Computed values

Crystal; Symmetry; Method; Result
Ti3CoNi2; P4/mmm; r2SCAN meta-GGA; "zz component of the Co electric-field-gradient tensor in its principal axis system -0.27 ×10²¹ V/m²; Co-site field-gradient asymmetry parameter 0.00; Co quadrupolar coupling magnitude 2.73 MHz; highest ν_NQR(Co) 0.584 MHz; zz component of the Ni electric-field-gradient tensor in its principal axis system -0.62 ×10²¹ V/m²; Ni-site field-gradient asymmetry parameter 0.00"
Ba3Sr3As2P4; P-62m; r2SCAN+rVV10; "zz component of the P electric-field-gradient tensor in its principal axis system 11.5 ×10²¹ V/m²; P-site field-gradient asymmetry parameter 0.00"
YNiAl4; Pmma; r2SCAN meta-GGA; "zz component of the Y electric-field-gradient tensor in its principal axis system 5.21 ×10²¹ V/m²; Y-site field-gradient asymmetry parameter 0.13; zz component of the Ni electric-field-gradient tensor in its principal axis system 2.16 ×10²¹ V/m²; Ni-site field-gradient asymmetry parameter 0.03; Ni quadrupolar coupling magnitude 8.46 MHz; highest ν_NQR(Ni) 4.23 MHz"
Sr2RhIr3Ga4; P-4m2; r2SCAN meta-GGA; "zz component of the Sr electric-field-gradient tensor in its principal axis system 0.56 ×10²¹ V/m²; Sr-site field-gradient asymmetry parameter 0.82; Sr quadrupolar coupling magnitude 4.12 MHz; highest ν_NQR(Sr) 0.648 MHz; zz component of the Rh electric-field-gradient tensor in its principal axis system 8.21 ×10²¹ V/m²; Rh-site field-gradient asymmetry parameter 0.00"
Y3Pt2Zn; P4/mmm; r2SCAN meta-GGA; "zz component of the Zn electric-field-gradient tensor in its principal axis system 3.18 ×10²¹ V/m²; Zn-site field-gradient asymmetry parameter 0.00; Zn quadrupolar coupling magnitude 9.39 MHz; highest ν_NQR(Zn) 2.82 MHz"
NiRh3Zn4; P4/mmm; r2SCAN meta-GGA; "zz component of the Ni electric-field-gradient tensor in its principal axis system -2.02 ×10²¹ V/m²; Ni-site field-gradient asymmetry parameter 0.00; Ni quadrupolar coupling magnitude 7.92 MHz; highest ν_NQR(Ni) 3.96 MHz"
KNaNbCl6; P-31c; r2SCAN+rVV10; "zz component of the Cl electric-field-gradient tensor in its principal axis system 8.70 ×10²¹ V/m²; Cl-site field-gradient asymmetry parameter 0.47; Cl quadrupolar coupling magnitude 17.2 MHz; highest ν_NQR(Cl) 8.90 MHz"
quadruple perovskite AgCu3V4O12; -; r2SCAN meta-GGA; "zz component of the Ag electric-field-gradient tensor in its principal axis system 0.00 ×10²¹ V/m²; zz component of the Cu electric-field-gradient tensor in its principal axis system -6.35 ×10²¹ V/m²; Cu-site field-gradient asymmetry parameter 0.14; Cu quadrupolar coupling magnitude 33.8 MHz; highest ν_NQR(Cu) 16.9 MHz; zz component of the V electric-field-gradient tensor in its principal axis system 2.01 ×10²¹ V/m²"
SrGeO3; P212121; r2SCAN meta-GGA; "zz component of the Sr electric-field-gradient tensor in its principal axis system 5.44 ×10²¹ V/m²; Sr-site field-gradient asymmetry parameter 0.62; Sr quadrupolar coupling magnitude 40.1 MHz; highest ν_NQR(Sr) 6.48 MHz; zz component of the Ge electric-field-gradient tensor in its principal axis system -13.2 ×10²¹ V/m²; Ge-site field-gradient asymmetry parameter 0.87"
LiNd4AgO8; Cmmm; r2SCAN meta-GGA; "zz component of the Li electric-field-gradient tensor in its principal axis system 0.39 ×10²¹ V/m²; Li-site field-gradient asymmetry parameter 0.00; Li quadrupolar coupling magnitude 0.374 MHz; highest ν_NQR(Li) 0.187 MHz; zz component of the Ag electric-field-gradient tensor in its principal axis system 4.08 ×10²¹ V/m²; Ag-site field-gradient asymmetry parameter 0.00"
SiTeSe; C2/m; r2SCAN+rVV10; "zz component of the Si electric-field-gradient tensor in its principal axis system -2.79 ×10²¹ V/m²; Si-site field-gradient asymmetry parameter 0.48; zz component of the Te electric-field-gradient tensor in its principal axis system -35.9 ×10²¹ V/m²; Te-site field-gradient asymmetry parameter 0.39; zz component of the Se electric-field-gradient tensor in its principal axis system -32.7 ×10²¹ V/m²; Se-site field-gradient asymmetry parameter 0.24"
LiAc2BiS5; Cmc21; r2SCAN meta-GGA; "zz component of the Li electric-field-gradient tensor in its principal axis system 0.136 ×10²¹ V/m²; Li-site field-gradient asymmetry parameter 0.32; Li quadrupolar coupling magnitude 0.131 MHz; highest ν_NQR(Li) 0.067 MHz; zz component of the Bi electric-field-gradient tensor in its principal axis system -16.2 ×10²¹ V/m²; Bi-site field-gradient asymmetry parameter 0.25"